- Cu2NiI4 (I-42m, no. 121): r2SCAN unit cell volume 418.4 Å³, number of atoms in the cell 14
- Ba8TaNb15O48 (Cm): r2SCANh cell volume 2006 Å³, number of atoms in the cell 144
- Pd5BH4 (R-3m): r2SCAN volume of the conventional unit cell (hexagonal axes) 294.3 Å³, number of formula units Z 3
- K5AuSb2 (R-3m, no. 166): r2SCAN volume of the conventional unit cell (hexagonal axes, Z = 3) 882.3 Å³